Ba2PdPt3In4 in P-4m2 / r2SCAN / DOS(EF): 0.56 per eV per atom
Ni8Ga2P in Immm / r2SCAN / DOS(EF): 0.56 per eV per atom
BaAu4Al4 in P42/nmc / r2SCAN / DOS(EF): 0.39 per eV per atom
Sr4Pt3Zn in Pmm2 / r2SCAN / DOS(EF): 0.42 per eV per atom
filled skutterudite NdRu4P12 / r2SCAN / DOS(EF): 0.25 per eV per atom
W2NiPt8 in C2/m / r2SCAN / DOS(EF): 0.84 per eV per atom
Ba2NiPaO6 in Fm-3m / r2SCAN+U / DOS(EF): 0.18 per eV per atom
La6Rh3Cu in P21/m / r2SCAN / DOS(EF): 0.61 per eV per atom